First-principles data

Sr3Zn4Sn2 (C2/m) was studied in r2SCAN meta-GGA, where its zinc 3d occupation number per atom equals 10, its DOS-weighted average of E − EF over occupied Zn 3d states equals -7.43 eV, its tin 5s occupation number per atom equals 1.7, its DOS-weighted average of E − EF over occupied Sn 5s states equals -7.29 eV, its tin 5p occupation number per atom equals 4.2 and its DOS-weighted average of E − EF over occupied Sn 5p states equals -1.86 eV. langbeinite-type W3Mg2Cs2O12 was studied in r2SCAN meta-GGA, where its cesium 5p occupation number per atom equals 6.0, its occupied Cs 5p band center relative to the valence band maximum equals -6.05 eV, its tungsten 5d occupation number per atom equals 3.2, its occupied W 5d band center relative to the valence band maximum equals -3.28 eV, its oxygen 2p occupation number per atom equals 4.9 and its occupied O 2p band center relative to the valence band maximum equals -1.76 eV.